1. CeCo3B2 [#191]: optB86b-vdW spin moment of Ce 0.00 μB, spin moment of Co 0.00 μB